[r2SCAN+U] Ba2Co(OH)6 (space group P21/c): size of the Co NMR quadrupolar coupling CQ = 103 MHz, highest NQR transition frequency for Co = 22.0 MHz
[r2SCAN] Hf3Zr3CoAl2 (space group P-62m): size of the Zr NMR quadrupolar coupling CQ = 37.4 MHz, highest NQR transition frequency for Zr = 10.9 MHz, principal EFG component Vzz at the Co site = 9.72 ×10²¹ V/m², η of the EFG at Co = 0.00, size of the Co NMR quadrupolar coupling CQ = 98.7 MHz, highest NQR transition frequency for Co = 21.1 MHz
[r2SCAN] LaZnIn2 (space group #63): size of the Zn NMR quadrupolar coupling CQ = 3.28 MHz, highest NQR transition frequency for Zn = 0.889 MHz, principal EFG component Vzz at the In site = 5.89 ×10²¹ V/m², η of the EFG at In = 0.28, size of the In NMR quadrupolar coupling CQ = 110 MHz, highest NQR transition frequency for In = 18.2 MHz
[r2SCAN] BaMg2InSi (space group I4mm): size of the Mg NMR quadrupolar coupling CQ = 3.32 MHz, highest NQR transition frequency for Mg = 0.884 MHz, principal EFG component Vzz at the In site = -0.55 ×10²¹ V/m², η of the EFG at In = 0.00, size of the In NMR quadrupolar coupling CQ = 10.3 MHz, highest NQR transition frequency for In = 1.72 MHz
[r2SCAN+rVV10] InSb2Se4Cl (space group #12): size of the Cl NMR quadrupolar coupling CQ = 15.4 MHz, highest NQR transition frequency for Cl = 8.27 MHz
[r2SCAN] RbIn3Cr2O8(OH)6 (space group #166): size of the In NMR quadrupolar coupling CQ = 171 MHz, highest NQR transition frequency for In = 28.3 MHz, principal EFG component Vzz at the Cr site = -1.21 ×10²¹ V/m², η of the EFG at Cr = 0.00, size of the Cr NMR quadrupolar coupling CQ = 4.37 MHz, highest NQR transition frequency for Cr = 2.19 MHz
[r2SCAN+rVV10] RbAgNbBr6 (space group #163): size of the Br NMR quadrupolar coupling CQ = 130 MHz, highest NQR transition frequency for Br = 66.8 MHz
[r2SCAN] Zr3Ni2RhGa3 (space group #189): size of the Ga NMR quadrupolar coupling CQ = 12.4 MHz, highest NQR transition frequency for Ga = 6.19 MHz
[r2SCAN] NaBeVO4 (space group I-4): size of the Be NMR quadrupolar coupling CQ = 0.025 MHz, highest NQR transition frequency for Be = 0.013 MHz, principal EFG component Vzz at the V site = 0.69 ×10²¹ V/m², η of the EFG at V = 0.00, size of the V NMR quadrupolar coupling CQ = 0.863 MHz, highest NQR transition frequency for V = 0.185 MHz
[r2SCAN] Sr2RhTiO6 (space group #12): size of the Ti NMR quadrupolar coupling CQ = 0.840 MHz, highest NQR transition frequency for Ti = 0.174 MHz
[r2SCAN+U+rVV10] Rb6Mn2CrCl12 (space group #139): size of the Cr NMR quadrupolar coupling CQ = 18.3 MHz, highest NQR transition frequency for Cr = 9.16 MHz
[r2SCAN+rVV10] MgS2O6F2 (space group P-3): size of the S NMR quadrupolar coupling CQ = 13.5 MHz, highest NQR transition frequency for S = 6.73 MHz, principal EFG component Vzz at the O site = 13.5 ×10²¹ V/m², η of the EFG at O = 0.16, size of the O NMR quadrupolar coupling CQ = 8.38 MHz, highest NQR transition frequency for O = 2.50 MHz
[r2SCAN+U] Na2Cr(CO3)(SO4) (space group #11): size of the Cr NMR quadrupolar coupling CQ = 16.4 MHz, highest NQR transition frequency for Cr = 8.86 MHz, principal EFG component Vzz at the C site = 3.04 ×10²¹ V/m², η of the EFG at C = 0.34, principal EFG component Vzz at the S site = -2.16 ×10²¹ V/m², η of the EFG at S = 0.86
[r2SCAN] NbMn2Pt (space group #123): size of the Mn NMR quadrupolar coupling CQ = 10.6 MHz, highest NQR transition frequency for Mn = 2.83 MHz
[r2SCAN] Ir2HfIn (space group #139): size of the In NMR quadrupolar coupling CQ = 22.3 MHz, highest NQR transition frequency for In = 3.71 MHz
[r2SCAN+rVV10] C19H16BrNO (space group #4): size of the N NMR quadrupolar coupling CQ = 2.54 MHz, highest NQR transition frequency for N = 2.01 MHz, principal EFG component Vzz at the Br site = 73.1 ×10²¹ V/m², η of the EFG at Br = 0.09, size of the Br NMR quadrupolar coupling CQ = 546 MHz, highest NQR transition frequency for Br = 273 MHz
[r2SCAN+rVV10] C6H8BrN (space group #62): size of the Br NMR quadrupolar coupling CQ = 48.1 MHz, highest NQR transition frequency for Br = 24.4 MHz
[r2SCAN] V2CrNi (space group #123): size of the Cr NMR quadrupolar coupling CQ = 5.34 MHz, highest NQR transition frequency for Cr = 2.67 MHz, principal EFG component Vzz at the Ni site = -1.30 ×10²¹ V/m², η of the EFG at Ni = 0.00, size of the Ni NMR quadrupolar coupling CQ = 5.09 MHz, highest NQR transition frequency for Ni = 2.55 MHz
[r2SCAN] Ga2AlCrS6 (space group C2/c): size of the Al NMR quadrupolar coupling CQ = 4.75 MHz, highest NQR transition frequency for Al = 1.43 MHz, principal EFG component Vzz at the Cr site = 0.93 ×10²¹ V/m², η of the EFG at Cr = 0.07, size of the Cr NMR quadrupolar coupling CQ = 3.38 MHz, highest NQR transition frequency for Cr = 1.69 MHz
[r2SCAN] Cs2KCo(CN)6 (space group #14): size of the K NMR quadrupolar coupling CQ = 0.684 MHz, highest NQR transition frequency for K = 0.391 MHz, principal EFG component Vzz at the Co site = -0.34 ×10²¹ V/m², η of the EFG at Co = 0.55, size of the Co NMR quadrupolar coupling CQ = 3.46 MHz, highest NQR transition frequency for Co = 0.718 MHz
[r2SCAN] V2MoSi6 (space group #21): size of the Mo NMR quadrupolar coupling CQ = 2.10 MHz, highest NQR transition frequency for Mo = 0.628 MHz
[r2SCAN] Cu2MgO4 (space group #57): size of the Mg NMR quadrupolar coupling CQ = 6.17 MHz, highest NQR transition frequency for Mg = 1.65 MHz
[r2SCAN] KBrF4 (space group #140): size of the Br NMR quadrupolar coupling CQ = 1193 MHz, highest NQR transition frequency for Br = 596 MHz, principal EFG component Vzz at the F site = 20.0 ×10²¹ V/m², η of the EFG at F = 0.12
[r2SCAN] Sc2Hf3Co2 (space group C2/m): size of the Co NMR quadrupolar coupling CQ = 51.4 MHz, highest NQR transition frequency for Co = 10.8 MHz